DFT results

At the r2SCAN+rVV10 level, AgIn2AsSe2 (space group I-4m2) shows a unit cell volume (Z = 2) of 333.6 Å³.
At the PET-OMat-S (machine-learned potential) level, Ta3W3Al2C4 (space group P-3m1) shows a unit cell volume (12 atoms) of 155.9 Å³ and a volume per atom of 12.99 Å³.
At the PET-OMat-S+D3(BJ) (machine-learned potential) level, CaCdCl4 (space group C2/m) shows a unit cell volume (Z = 2) of 315.4 Å³ and a volume per atom of 26.29 Å³.
At the DFT-PBEsol level, AlGeP (space group P3m1) shows a unit cell volume (Z = 2) of 127.8 Å³.
At the DFT-r2SCAN level, GdAu2 (space group Pnma) shows a unit-cell volume (12 atoms) of 262.2 Å³.
According to AM05, antifluorite Mg2Sn (space group Fm-3m) has a cell volume V of 308.3 Å³ and a number of formula units Z of 4.
At the DFT-r2SCAN level, Sr2Si3O8 (space group P21) shows a conventional cell volume of 736.8 Å³ and a number of formula units Z of 4.
According to DFT-r2SCAN, In7Ga4 (space group P-6m2) has a conventional cell volume of 265.0 Å³ and a number of formula units Z of 1.
According to DFT-PBEsol, SnSiO4 (space group P2/c) has a cell volume V of 116.2 Å³ and a number of formula units Z of 2.
At the PBEsol+D3(BJ) level, RbAuC2 (space group P4/mmm) shows a unit cell volume of 98.07 Å³ and a number of atoms in the cell of 4.
According to HSE12s, SrMgCu2Ag2 (space group P-3m1) has a cell volume (6 atoms) of 129.6 Å³ and a volume per atom of 21.60 Å³.
According to DFT-PBEsol, Sr2Fe4GeP3 (space group Amm2) has a conventional cell volume of 321.3 Å³ and a number of atoms in the cell of 20.